DFT results

At the r2SCAN+rVV10 level, Pnma IrGe(001) on Pm-3m BaMoO3(100) shows an interfacial work of separation of 1.56 J m⁻², a minimum atom–atom distance between film and substrate of 1.89 angstrom and an interfacial contact potential of 1.49 eV.
At the DFT-PBEsol level, ordered PbS0.5Te0.5 (space group R3m, #160) (-0.5% equibiaxial strain in (0001)) shows a m_h* (harmonic average over directions) of 0.112 m₀, an energy difference ΔE with respect to the unstrained lattice of 0.351 meV atom⁻¹ and an average in-plane normal stress (+ tensile, − compressive) of -0.364 GPa.
According to DFT-r2SCAN, Zn3Sm (space group Pnma, #62) has an average Sm Bader charge of 1.42 e and an average Zn Bader charge of -0.47 e.
At the r2SCAN+rVV10 level, YLa3Se6 (space group P2_1/c, #14) shows an atomic volume of 29.5 A^3/atom.
At the r2SCAN+rVV10 with HSE06 band edges level, a Se vacancy in ordered SrSe0.75S0.25 (space group P4/mmm, #123) (Wyckoff 1c, x = 0.5, y = 0.5, z = 0) (remark: further charges may be stable) shows a zero-phonon line for electron capture in charge state +2 of 1.78 eV, a relaxation energy for electron capture in charge state +2 of 0.51 eV, a ⟨ħω⟩ (e⁻ capture, initial q = +2) of 17 meV, a lower-bound Huang-Rhys factor for capture of an electron by the defect with charge +2 of 30.2, a classical activation energy for non-radiative electron capture by a centre of charge +2 of 0.79 eV and a PL band maximum ħω_max for radiative capture of a CBM electron in charge state +2 of 1.27 eV.
According to mBEEF, a neutral P-on-N antisite in Ga4NP2As (space group Pmm2, #25) (32-atom supercell, referenced to the pure elements) (remark: doubtful: it includes the strain energy of another functional's geometry) has an E_f of -1.09 eV.
At the r2SCAN+rVV10 level, AgCs2I (space group Cmcm, #63) shows a real part of the dielectric function at 633 nm of 2.1 and an imaginary part of the dielectric constant at a wavelength of 633 nm of 2.9.
According to r2SCAN+rVV10 shifted to the HSE06 gap, NpI2F (space group R3m, #160) has an absorption threshold for vertical transitions at α = 1 μm⁻¹ of 2.93 eV, a calculated E_onset − E_g of 0.01 eV, an absorption threshold for vertical transitions at α = 10 μm⁻¹ of 3.08 eV, a direct contribution to the absorption coefficient at 589 nm of 0.00 per μm and an ideal solar cell efficiency η (thickness L = 0.5 μm, direct absorption) of 5.1 %.
According to r2SCAN+U ΔSCF, scaled to measurement, MgLaSrPN4 (space group I-4, #82) has an estimated position of the lowest-energy 4f–5d absorption of trivalent cerium of 2.55 eV.
At the r2SCAN shifted to the HSE06 gap level, RhCa2Rb3O6 (space group C2/m, #12) shows an absorption threshold for vertical transitions at α = 10 μm⁻¹ of 1.74 eV and an ideal solar cell efficiency η (thickness L = 0.5 μm, direct absorption) of 17.0 %.
At the DFT-r2SCAN level, InAl3As4 (space group P-43m) shows a mass density of 4.26 g/cc, a formation energy ΔE_cp relative to the most competing phases of 11 meV atom⁻¹ and a crystal binding energy relative to isolated atoms of 3.64 eV per atom.
At the r2SCAN+rVV10 level, Ag2ScTe3 (space group C2/m) shows an electric field gradient V_zz at Sc of -1.37 ×10²¹ V/m², an EFG asymmetry (Sc) of 0.51, a Sc NQCC (absolute value) of 7.28 MHz and a maximum scandium nuclear quadrupole resonance (NQR) frequency of 1.52 MHz.
According to DFT-r2SCAN, ordered CaMg0.5Zn0.5 (space group Cmcm, #63) has a bandwidth of hyperbolic dispersion of 0.00 eV and a mean ε2 over 800–2500 nm (interband only, no Drude term) of 30.
At the DFT-r2SCAN level, In3LaS6 (space group P2_1/m, #11) shows an average vibrational frequency of the lanthanum atoms of 113 1/cm, an average vibrational frequency of the indium atoms of 109 1/cm and an average vibrational frequency of the sulfur atoms of 227 1/cm.
At the DFT-r2SCAN level, Rh3Ni7 (space group C2/m, #12) shows a G-modulus of 104 GPa, a tensile modulus of 270 GPa, a Poisson's ratio of 0.30, a mass density of 10.2 g/cc, a bulk modulus −V(∂P/∂V) of 225 GPa and an elastic anisotropy index Aᵁ of 0.73.
According to r2SCAN+rVV10, InAuLa2Se5 (space group Cmc2_1, #36) has an electric field gradient V_zz at In of -6.06 ×10²¹ V/m², an EFG asymmetry (In) of 0.62, an In NQCC (absolute value) of 113 MHz and a maximum indium nuclear quadrupole resonance (NQR) frequency of 18.3 MHz.